Within PBEsol with spin–orbit coupling, NiAs-type IrSn [P6₃/mmc, No. 194] is found to have a phonon energy at which the cumulative resistivity at 77 K reaches 50% of its total of 8.0 meV.
inverse perovskite La₃InN was studied in DFT-r2SCAN, where its phonon energy at which the cumulative resistivity at 77 K reaches 50% of its total equals 11 meV.